r2SCAN+rVV10 predicts that RbSb2Se4 (space group P-1, triclinic) has a unit-cell volume (Z = 2) of 421.3 Å³ and a volume per atom of 30.09 Å³.